Calculated properties

Na2CuV2O4F6·2H2O (P21/c, #14) was studied in r2SCAN+U, where its formation energy equals -2.14 eV per atom. Within r2SCAN+SOC, conduction electrons in Na2O6SnTe (P21/c, #14) is found to have a Seebeck coefficient at 300 K (doping 1e+18 per cm³) of -401 μV/K, a Seebeck coefficient at 300 K (doping 1e+19 per cm³) of -210 μV/K and a Seebeck coefficient at 300 K (doping 1e+20 per cm³) of -68 μV/K. Within HSE06, Cd2Cl7Na3 (Cmc21, #36) is found to have a theoretical least direct gap of 4.56 eV and a theoretical band gap with spin-orbit coupling of 4.56 eV. Ag2Cs2Te4Zr (C222, #21) was studied in r2SCAN+rVV10 and r2SCAN, where its strongest Raman line equals 158 cm-1, its strongest Raman line percent of area equals 37, its strongest Raman line efficiency equals 1400 ×10⁻⁹ per cm per sr, its total Raman efficiency equals 3700 ×10⁻⁹ per cm per sr and its mean electronic permittivity equals 5.69. LaAg3 (P63/mmc) was studied in r²SCAN, where its states at the Fermi level equals 0.56 per eV per atom. A neutral S interstitial in Al2SSe2 (Imm2) (45-atom cell, from the pure elements) was studied in PBEsol, where its formation energy equals 0.62 eV. Holes in Ba2Zn2P2O (C2/m) was studied in HSE06+SOC, where its highest power factor over relaxation time (300 K) equals 21 ×10¹⁰ W/(m K² s), its highest power factor over relaxation time (600 K) equals 44 ×10¹⁰ W/(m K² s) and its highest power factor over relaxation time (900 K) equals 61 ×10¹⁰ W/(m K² s). Within r²SCAN, Ba3O9Ru2Y (P-3m1, #164) is found to have a states at the Fermi level per eV per atom of its element (Ba 5d) of 0.029, a states at the Fermi level per eV per atom of its element (Y 4d) of 0.073, a states at the Fermi level per eV per atom of its element (Ru 4d) of 0.90 and a states at the Fermi level per eV per atom of its element (O 2p) of 0.080. Within r²SCAN, HfPd (Cmcm, #63) is found to have an elastic constant (C44) of 76.8 GPa, an elastic constant (C55) of 81.4 GPa and an elastic constant (C66) of 4.7 GPa. Within r²SCAN, FeRh6Zn (P4/mmm, #123) is found to have a bulk modulus of 237 GPa. Within r²SCAN, Ta6S (P-1) (at 600 K) (remark: metallic, and in good metals electrons carry most of the heat; the lattice part leaves out scattering by electrons, so may be too high) is found to have a lattice thermal conductivity (a) of 3.6 W/(m K), a lattice thermal conductivity (b) of 3.6 W/(m K) and a lattice thermal conductivity (c) of 3.2 W/(m K). Within r²SCAN, Au5MgSc4 (P4/mmm, #123) is found to have a bulk modulus of 107 GPa. Within r2SCAN+U, ordered Mg0.75Zn0.25V2O4 (C2, #5) is found to have an isochoric specific heat at 298 K of 0.641 J/(g K). Hole-type charge carriers in Se5SnSr4 (I4, #79) was studied in HSE06+SOC, where its Seebeck coefficient at 300 K (doping 1e+18 per cm³) equals 611 μV/K, its Seebeck coefficient at 300 K (doping 1e+19 per cm³) equals 413 μV/K, its Seebeck coefficient at 300 K (doping 1e+20 per cm³) equals 214 μV/K and its Seebeck coefficient at 300 K (doping 1e+21 per cm³) equals 23 μV/K. Within r²SCAN, Cu3GaIn2Se6 (C2, #5) is found to have an energy above hull of 4 meV/atom, a cohesive energy of 3.43 eV/atom and a density of 5.65 g/cm³. S3Ti (P21/m, #11) was studied in LDA, where its formation energy equals -1.11 eV per atom.